Computed values

compound	symmetry	functional	result
D022 VPt3	I4/mmm	LDA	unit-cell volume (8 atoms) 112.9 Å³
NaGdTiO4	#129	PBE	cell volume V 180.0 Å³; number of formula units Z 2
zinc-blende GaBi	-	PBE	unit cell volume (8 atoms) 267.2 Å³; volume per atom 33.40 Å³
ZrRh36Sn23	#146	r2SCAN	volume of the conventional unit cell (hexagonal axes) 3208 Å³; number of formula units Z 3
Y2LuAlS6	#146	PBEsol	unit cell volume (hexagonal axes) 659.5 Å³; number of formula units Z 3; volume per atom 21.98 Å³
HfSn2SiO8	Immm	PBEsol	unit cell volume (24 atoms) 267.9 Å³
K2Mg5AlPb2	#139	r2SCAN	cell volume V 571.0 Å³; number of formula units Z 2
SnSi4C5	#82	PET-OMat-S (machine-learned potential)	volume of the conventional unit cell 229.3 Å³; number of formula units Z 2; volume per atom 11.47 Å³
B2 YAu	-	HSE06	unit cell volume 46.40 Å³; number of atoms in the cell 2
NbZn2	Fd-3m	MS2	conventional cell volume 347.1 Å³; number of formula units Z 8
TiWS2Se2	#164	r2SCAN+D3(BJ)	unit-cell volume 237.9 Å³; number of formula units Z 2
InGa3N4	R3m	PBEsol	cell volume (hexagonal axes, 24 atoms) 296.6 Å³
RuP	Pnma	r2SCAN+rVV10	cell volume (8 atoms) 106.7 Å³
wurtzite InSb	P63mc	LDA	conventional cell volume 135.9 Å³; number of atoms in the cell 4; volume per atom 33.98 Å³
K3SmTb2Te6	#12	r2SCAN+rVV10	volume of the conventional unit cell 848.6 Å³; number of atoms in the cell 24
FrZnI3	Cmc21	PET-MAD-S 1.6+D3(BJ) (machine-learned potential)	unit cell volume 842.7 Å³; number of formula units Z 4